DFT-LDA gives orthorhombic CsPbBr3 (+1.2% uniaxial strain along [100]) a strain-induced change in total energy of 0.274 meV atom⁻¹ and a σ (uniaxial, tension positive) of 0.211 GPa.

r²SCAN gives orthorhombic Ho3Pt2Ga9 intermetallic [Immm] a shear modulus μ of 60.0 GPa, a Young's modulus of 150 GPa, a Poisson's ratio of 0.25, a crystallographic density Dx of 9.95 g/cm³, an inverse volume compressibility of 100 GPa and a universal anisotropy factor AU of 0.44.

r²SCAN predicts that tetragonal GdLuV2O8 (gadolinium lutetium vanadium oxide) [I-4m2] has a net magnetic moment μ of 0.6 μ_B/atom.

r²SCAN predicts that tetragonal Y2IrAgC (yttrium iridium silver carbide) [P4/mmm] has an atomic volume of 19 Å³/atom.

r2SCAN+rVV10 predicts that O substituting for C in Ti3TaC [C2/m] (1 in 6) has a DOS within ~0.4 eV of EF of 0.863 states/eV per atom.

r²SCAN gives In5As2Sb3 [R3m] (+0.75% biaxial strain in the (11-20) plane) a calculated electronic band gap of 0.0 eV. When unstrained InAs0.4Sb0.6 (alloy, F-43m) is measured, the optical gap is 0.1 eV (298 K, approximate composition of gap minimum; may be raised by Moss-Burstein shift, optical absorption).

r²SCAN predicts that tetragonal La2Au4Al3Si (lanthanum gold aluminum silicide) [P-4m2] has a perceptual lightness L* of 78, an a* (CIELAB colour) of -4, a CIELAB yellow-blue coordinate b* of 1 and a CIELAB chroma C* of 4.

r²SCAN gives tetragonal Y5ZnIn4 intermetallic [P4/mmm] a plasma frequency of 3.22 eV, an rms Fermi velocity ⟨v_F²⟩^(1/2) of 4.90 ×10⁵ m/s, a product of electrical resistivity ρ and carrier mean free path λ of 28.0 ×10⁻¹⁶ Ω m², a min. plasma freq. of 2.09 eV, a highest plasma frequency ωp in any direction of 3.66 eV and a ρ × λ (best axis) of 21.4 ×10⁻¹⁶ Ω m².